Calculated properties

epsilon-magnesium hydroxyphosphate / r²SCAN / √⟨u_a²⟩ of P at 298 K: 0.064 Å / RMS atomic displacement (P, b axis, 298 K): 0.067 Å / root-mean-square displacement of phosphorus along the c axis at 298 K: 0.063 Å / √⟨u_a²⟩ of O at 298 K: 0.086 Å / RMS atomic displacement (O, b axis, 298 K): 0.094 Å / root-mean-square displacement of oxygen along the c axis at 298 K: 0.092 Å
C<sub>16</sub>H<sub>13</sub>NO<sub>3</sub>S<sub>2</sub> (No. 4) / r2SCAN+rVV10 / number of electrons in occupied 2p states per C atom: 2.8 / centroid of the occupied C 2p PDOS (E<sub>VBM</sub> = 0): -4.73 eV / number of electrons in occupied 1s states per H atom: 0.7 / centroid of the occupied H 1s PDOS (E<sub>VBM</sub> = 0): -5.69 eV / number of electrons in occupied 2p states per O atom: 4.7 / centroid of the occupied O 2p PDOS (E<sub>VBM</sub> = 0): -3.63 eV
cesium molybdenyl iodate (No. 33) / r²SCAN (remark: signs depend on the cell's orientation) / electro-optic coefficient r<sub>33</sub>: 35.1 pm/V / electro-optic coefficient r<sub>42</sub>: 4.22 pm/V / electro-optic coefficient r<sub>23</sub>: 3.02 pm/V / electro-optic coefficient r<sub>51</sub>: 2.39 pm/V / electro-optic coefficient r<sub>13</sub>: 0.69 pm/V
Y<sub>4</sub>Ru<sub>3</sub>Ga (No. 123) / r²SCAN / zz component of the Y electric-field-gradient tensor in its principal axis system: -2.15 ×10²¹ V/m² / Y quadrupolar asymmetry parameter η<sub>Q</sub>: 0.29 / zz component of the Ga electric-field-gradient tensor in its principal axis system: -1.14 ×10²¹ V/m² / Ga quadrupolar asymmetry parameter η<sub>Q</sub>: 0.00 / absolute value of the nuclear quadrupole coupling constant of gallium: 4.71 MHz / highest zero-field quadrupole resonance frequency of the Ga nuclei: 2.35 MHz
CaLa<sub>2</sub>MgCo (No. 123) / r²SCAN / elastic constant C<sub>11</sub>: 71.7 GPa / elastic constant C<sub>12</sub>: 22.6 GPa / elastic constant C<sub>13</sub>: 22.1 GPa / elastic constant C<sub>33</sub>: 62.2 GPa / elastic constant C<sub>44</sub>: 18.0 GPa / elastic constant C<sub>66</sub>: 16.1 GPa
4H-silicon carbide, Ti-on-Si substitution complexed with an O-on-C substitution / HSE06 (remark: shallow levels aren't counted) / most positive stable charge state: 2 e / minimum stable charge: -1 e
LuCoSn (No. 62) / r²SCAN / ΔE<sub>f</sub>: -0.45 eV atom⁻¹
Ga3Sb3Te4Se2 (P-1) / PET-OMAD-S (machine-learned potential) / isotropic shear modulus μ (Hill approximation): 21.52 GPa / Young's modulus E in the Hill approximation: 55.92 GPa / VRH Poisson's ratio: 0.299 / longitudinal wave speed c<sub>L</sub> in a polycrystal: 3.407 km s⁻¹ / aggregate shear-wave velocity V<sub>S</sub>: 1.824 km s⁻¹ / elastic Debye temperature θ<sub>D</sub>: 203.2 K
LiBeN (P21/c), Be vacancy / r2SCAN with HSE06 band edges / zero-phonon line for electron capture in charge state -1: 1.76 eV / reorganisation energy λ for electron capture by a centre of charge -1: 0.66 eV / average phonon energy for electron capture in charge state -1: 91 meV / lower-bound Huang-Rhys factor for capture of an electron by the defect with charge -1: 7.2 / classical ΔE<sub>b</sub> for nonradiative electron capture at charge -1: 0.46 eV / emission peak energy for radiative electron capture in charge state -1: 1.10 eV
Zr<sub>3</sub>Se<sub>5</sub> (No. 2) / r2SCAN+rVV10 / ΔE<sub>f</sub>: -1.60 eV atom⁻¹
LaRu<sub>2</sub>Al<sub>10</sub> (No. 63) / r²SCAN / ρλ along the worst axis: 45.7 ×10⁻¹⁶ Ω m²
Co<sub>4</sub>NiAu (No. 123) / MACE-MPA-0 (machine-learned potential) / V/N: 12.3 Å3/atom
cristobalite-like boron phosphate, Ge-on-B substitution / r2SCAN with HSE06 band edges (remark: further charges may be stable) / donor level (+/0) above E<sub>v</sub>: 5.41 eV / donor level (+/0) below E<sub>c</sub>: 4.10 eV / acceptor level (0/-) above E<sub>v</sub>: 5.64 eV / acceptor level (0/-) below E<sub>c</sub>: 3.88 eV
RbBiS<sub>2</sub> (No. 166), at 300 K / r2SCAN+rVV10 / lattice thermal conductivity along the a axis within a single 100 nm grain: 1.5 W/mK / phonon thermal conductivity in the b direction inside one 100 nm grain: 1.5 W/mK / grain-interior phonon thermal conductivity parallel to c at 100 nm grain size: 1.0 W/mK
FeAlH<sub>3</sub> (No. 63) / r2SCAN+rVV10 / hull distance: 86 meV per atom / cohesive energy: 3.17 eV atom⁻¹ / density: 3.95 g/cm3
CaNb<sub>3</sub>O<sub>6</sub> (No. 71) / r²SCAN / ΔE<sub>f</sub>: -2.88 eV atom⁻¹
Ag<sub>3</sub>Pb<sub>4</sub>F<sub>12</sub> (No. 204) / r²SCAN / total DOS at the Fermi energy calculated with SOC: 0.64 per eV per atom
Zr2FeRu5B2 (P4/mbm) / r²SCAN / mean Bader atomic volume of zirconium: 12.1 Å^3 / mean Bader atomic volume of iron: 11.2 Å^3 / mean Bader atomic volume of ruthenium: 16.2 Å^3 / mean Bader atomic volume of boron: 7.8 Å^3
MgZnSe2 (Pmn21), Co on Mg's site / r2SCAN+rVV10 with HSE06 band edges / zero-phonon line (ZPL) for hole capture at q = -1: 2.68 eV / relaxation energy for hole capture in charge state -1: 0.25 eV / average phonon energy ⟨ħω⟩ for hole trapping at a defect of charge -1: 28 meV / lower bound on the Huang–Rhys factor S for hole capture in charge state -1: 9.0 / classical activation energy for non-radiative capture of a hole by the defect with charge -1: 5.96 eV / PL peak position for radiative hole capture by the -1 charge state: 2.44 eV
CaPt<sub>4</sub>Zn<sub>4</sub> (No. 137) / r²SCAN / zz component of the Ca electric-field-gradient tensor in its principal axis system: 2.52 ×10²¹ V/m² / Ca quadrupolar asymmetry parameter η<sub>Q</sub>: 0.00 / absolute value of the nuclear quadrupole coupling constant of calcium: 2.49 MHz / highest zero-field quadrupole resonance frequency of the Ca nuclei: 0.533 MHz / zz component of the Zn electric-field-gradient tensor in its principal axis system: -8.46 ×10²¹ V/m² / Zn quadrupolar asymmetry parameter η<sub>Q</sub>: 0.69
thallium(I) fluoride (No. 129), at 1 GPa / rVV10 / wavenumber of the lowest-lying optical phonon at the Brillouin zone centre (negative if imaginary): 40.21 cm-1
Ba2CuAu (P63/mmc), -0.75% uniaxial strain along [1-100] / r²SCAN / average DOS within approximately ±0.2 eV of the Fermi level: 0.653 states/eV per atom / strain energy E<sub>s</sub>: 0.285 meV per atom / stress along the uniaxial loading direction (positive for tension): -0.285 GPa
scandium vanadate (101) with a copper tantalum selenide (110) overlayer / r2SCAN+rVV10 with HSE06 band edges / valence band offset ΔE<sub>v</sub> (positive if lower in ScVO<sub>4</sub>): 2.75 eV / conduction band offset ΔE<sub>c</sub> (positive if lower in ScVO<sub>4</sub>): 1.00 eV
GeHf<sub>4</sub>C<sub>4</sub>Sn (No. 82) / LDA (remark: doubtful: it includes the strain energy of another functional's geometry) / ΔE<sub>f</sub>: 0.15 eV atom⁻¹
calcium zinc oxysulfide (No. 186), vacant Zn site, in the growth that favours it most / r2SCAN with HSE06 band edges / defect formation energy at mid-gap: 1.82 eV
rhombohedral La<sub>2</sub>MnNiO<sub>6</sub> / r²SCAN / ΔE<sub>f</sub>: -2.89 eV atom⁻¹
CaScCCl (No. 186) / r²SCAN / ΔE<sub>f</sub>: -1.23 eV atom⁻¹
Ag2HgSnTe2Se2 (C2) / r2SCAN+rVV10 / shear modulus G: 12 GPa / modulus of elasticity: 33 GPa
B<sub>2</sub>PAs (No. 122) / r²SCAN / V/N: 12.6 Å3/atom
double perovskite Sr<sub>2</sub>ZnMoO<sub>6</sub> (No. 87) / r²SCAN / density: 5.79 g/cm3
RbAsClF<sub>3</sub> (No. 2) / r²SCAN / electron m* at 12° relative to the a axis: 2.7 m_e / electron effective mass m* along a direction tilted 16° from the reciprocal axis b*: 14 m_e
Dy<sub>3</sub>Ni<sub>13</sub>B<sub>2</sub> (No. 191) / r²SCAN (remark: 4f levels left out) / calculated band gap: 0.00 eV